Crystal & Space group & Method & Remark & Magnetic moment [μB per formula unit] \\
\hline
SrFe2Se4 & I4/m & r²SCAN & other calculations of this phase find no net moment & 6.00 \\
Ca2Cd3Zn & R-3m & r²SCAN & - & 0.00 \\
CuTaVO6 & P1 & GGA-PBEsol & not the ground state & 1.00 \\
Tl2GeSe3 & P-1 & r2SCAN+rVV10 & - & 0.00 \\